Computed values

Calculations on K3Ce3PaSe8 in R-3m with HSE06 yield a computed direct band gap of 1.97 eV.